Calculated properties

Q: What does r²SCAN with HSE06 band edges give for Hf2Pd in contact with c-BN(110) (remark: this method failed its lab check)?
A: The electron barrier is 3.11 eV and the hole barrier is 2.67 eV.

Q: What does r2SCAN give for orthorhombic La5RhAg2 (Pnma)?
A: The volume is 29.9 Å³ per atom.

Task: estimate the rVV10 result for MnGe2 (I4/mcm).
Answer: density of states within about 0.2 eV of the Fermi level 0.590 states/eV per atom, spin polarisation near the Fermi level -12.13 %, largest spin moment on one atom 1.762 μB, magnetocrystalline anisotropy (positive for an easy axis) -0.058 meV/atom, magnetocrystalline anisotropy per volume (positive for an easy axis) -0.609 MJ/m³ and orbital moment of the most magnetic element 0.028 μB

Q: What does r²SCAN+rVV10 give for tetragonal Cs2NpBr5Cl (I4mm)?
A: The nearest neighbours (Np–Cl) is 2.59 Å, the nearest neighbours (Np–Br) is 2.76 Å and the nearest neighbours (Cs–Br) is 3.85 Å.

Task: estimate the PET-OMat-S+D3(BJ) (machine-learned potential) result for Rb2CrF5 (P4/mmm) (+3% biaxial strain in the (001) plane).
Answer: highest zone-centre vibration of the computed cell 601.0 cm⁻¹, energy relative to the unstrained cell 4.417 meV/atom and mean in-plane stress, positive in tension 1.149 GPa

Task: estimate the r2SCAN result for monoclinic Li4CuTaO6 (C2).
Answer: computed least direct gap 1.54 eV and computed band gap with spin-orbit coupling 1.51 eV

Task: estimate the HSE06 result for monoclinic La2Si3O9 (C2/c).
Answer: formation energy -3.20 eV per atom

Q: What does r2SCAN give for orthorhombic RbLu2CuSe3S (Cmcm)?
A: The mean electron effective mass is 0.55 electron masses.

Task: estimate the r2SCAN result for WAl5 (P6322).
Answer: shear modulus 111 GPa, Young's modulus 264 GPa, Poisson ratio 0.19, density 5.84 g/cm³, hydrostatic bulk modulus 140 GPa and universal anisotropy index 0.04
Measurements on WAl5 (P63) find a density of 5.742 g/cm³ (X-ray).

Task: estimate the HSE06 result for F on O's site in Mg2TiO4 (P4122) (site 8d at 0.03 0.26 0.75) (remark: further charges may be stable).
Answer: transition level above valence band (+1/0) 4.18 eV and transition level below conduction band (+1/0) 1.05 eV

Task: estimate the r²SCAN+rVV10 result for monoclinic Cs2RbInO3 (C2/m).
Answer: energy above hull 2 meV/atom, cohesive energy 3.53 eV/atom and density 5.18 g/cm³

Task: estimate the r²SCAN+U result for CsK2V3F12 (P-1).
Answer: nearest neighbours (V–F) 1.86 Å, nearest neighbours (K–F) 2.51 Å and nearest neighbours (Cs–F) 2.80 Å

Task: estimate the MS-B86bl result for rhombohedral Pb4Si3 (R3m).
Answer: density of states within about 0.4 eV of the Fermi level 0.290 states/eV per atom

Q: What does r2SCAN give for orthorhombic CaCo2Ga5 (Immm)?
A: The states at the Fermi level per eV per atom of its element (Ca 3d) is 0.27, the states at the Fermi level per eV per atom of its element (Co 3d) is 1.15, the states at the Fermi level per eV per atom of its element (Ga 4s) is 0.034 and the states at the Fermi level per eV per atom of its element (Ga 4p) is 0.32.

Task: estimate the r2SCAN result for the Pt_Mg^{0} defect (next to 7 Pt and 1 Rh) in trigonal Mg3RhPt2 (P-3m1) (supercell size: 48 atoms, reference: pure elements).
Answer: formation energy 1.95 eV

Task: estimate the HSE06 result for trigonal RbSrTlCl6 (P312).
Answer: computed smallest direct gap 3.845 eV

Q: What does r2SCAN give for hexagonal Ti3Fe2Zn3 (P-62m)?
A: The formation energy is -0.14 eV per atom.

Q: What does r2SCAN give for Rb2TiF6 (P63mc)?
A: The hole mass (in the ab plane) is 28 m_e and the hole mass (along c) is 38 m_e.

Q: What does r²SCAN+rVV10 give for monoclinic Na3Pa2NpSe6 (C2/m)?
A: The electrons per atom (filled shells, Pa 6d) is 2.5, the electrons per atom (filled shells, Pa 5f) is 1.8, the band centre from the Fermi level (filled shells, Pa 5f) is -1.09 eV, the electrons per atom (filled shells, Np 6d) is 2.0, the electrons per atom (filled shells, Np 5f) is 4.2 and the band centre from the Fermi level (filled shells, Np 5f) is -1.37 eV.

Q: What does r²SCAN+U+rVV10 give for monoclinic K2VI4Br2 (C2/m)?
A: The site moments (V) is 1.16 μB and the site moments (Br) is -0.07 μB.

Task: estimate the HSE06 result for orthorhombic NpBr2Cl3 (Imm2).
Answer: computed least direct gap 2.05 eV

Q: What does r²SCAN+rVV10 give for NaTl4Cl5 (C2/m)?
A: The electron density of states mass is 0.65 m_e, the effective density of conduction states at 300 K is 1.3e+19 per cm³, the distance to the next conduction band is 0.89 eV, the hole mass is 1.3 m_e, the hole density of states mass is 2.8 m_e and the effective density of valence states at 300 K is 1.1e+20 per cm³.

Task: estimate the r2SCAN result for BaNi2Cu3 (Cmcm).
Answer: unscreened plasma energy of free electrons 2.73 eV, least unscreened plasma energy over polarisations 1.88 eV, lowest plasmon 9.19 eV, plasmonic quality −ε1/ε2 at 633 nm 0.19, sunlight absorbed by an opaque piece 42 % and daylight through a 10 nm film 28 %

Q: What does r²SCAN+rVV10 give for Im-3m Nb(110) on Fddd Sc2S3(001)?
A: The shortest distance across is 2.52 Å and the interface dipole is 0.377 eV.